Simulation summary

tetragonal Ti2Na2As2O (I4/mmm) by r2SCAN meta-GGA (remark: in its own antiferromagnetic order) → net magnetic moment 0.00 μB/atom
monoclinic CuNa2AsSe2S2 (C2) by r2SCAN meta-GGA → net magnetic moment 0.00 μB/atom
brannerite-type V2CdO6 by r2SCAN meta-GGA → net magnetic moment 0.00 μB/atom
rhombohedral YbBaAsBr (R3m) by r2SCAN+rVV10 → net magnetic moment 0.01 μB/atom